According to r2SCAN, a Rh$_2$P contact on 4H-SiC(0001) has an interface energy of 1.38 J/m2.

At the HSE12s level, tetragonal AlGaY$_2$ (P4/mmm) shows a minimum optical phonon frequency ω$_{min}$ at the Γ point (imaginary modes negative) of 109.8 cm-1.

According to r2SCAN, rhombohedral yttrium carbodiimide (Y$_2$(CN$_2$)$_3$) (R$\bar{3}$c) (for T = 300 K) has a median speed of heat-carrying phonons of 2.4 km/s.

According to r2SCAN, TaPd2Pt5 (I4/mmm) has an electric field gradient V$_{zz}$ at Ta of -6.26 ×10²¹ V/m², a tantalum electric field gradient (EFG) asymmetry parameter of 0.00, an abs(C$_Q$) for Ta of 480 MHz, a maximum tantalum nuclear quadrupole resonance (NQR) frequency of 103 MHz, an electric field gradient V$_{zz}$ at Pd of 1.49 ×10²¹ V/m² and a palladium electric field gradient (EFG) asymmetry parameter of 0.00.

According to WC, Ni3CuO (Pm-3m) (remark: without LO-TO splitting) has a top zone-centre optical mode of 616 cm-1.

According to r2SCAN+rVV10, the (041) facet of orthorhombic InBa$_4$O (Cmcm) has a surface energy of 0.46 J/m2.

According to PET-OMAD-S (machine-learned potential), tetragonal AlGaCu$_2$Se$_4$ (I$\bar{4}$) (+1.8% [110]/[001] shear strain) has an E$_{strain}$ of 0.821 meV per atom and a τ of 0.685 GPa.

At the r2SCAN+rVV10 level, triclinic In$_2$SiS$_3$ (P$\bar{1}$) shows a theoretical density of 3.91 g cm⁻³, an energy relative to competing phases of 90 meV per atom and a cohesive energy (E$_{coh}$) of 3.79 eV/atom.

At the r2SCAN+rVV10 level, monoclinic Dy$_{21}$Cs$_6$S$_{34}$Cl (C2/m) shows a nearest-neighbour Dy–S distance of 2.61 Å and a nearest-neighbour Cs–Cl distance of 3.39 Å.

At the r2SCAN+rVV10 with HSE06 band edges level, an iron-for-tantalum substitution ($\mathrm{Fe_{Ta}}$) in sulvanite-type copper tantalum telluride shows a ZPL position for electron capture by a center of charge 0 of 0.94 eV, a relaxation energy E$_{rel}$ (electron capture, initial charge 0) of 0.05 eV, a vertical emission energy for radiative electron capture by the 0 state of 0.89 eV and a PL FWHM (300 K, electron capture, initial charge 0) of 0.12 eV.

At the vdW-DF-cx level, an iron-for-rhodium substitution ($\mathrm{Fe_{Rh}}$) in tetragonal Co$_2$RhNb (P4/mmm) (1 of 8 replaced) (remark: doubtful: the cells may differ in a second way, such as a distortion that only some of them made, so their differences needn't come from the stated change) shows an electronic density of states near the Fermi level (within about 0.4 eV) of 1.040 states/eV per atom.

At the optPBE-vdW level, orthorhombic Ni$_4$Pt$_2$FeMn (Pmm2) shows a magnetic moment of 1.22 Bohr magnetons per atom.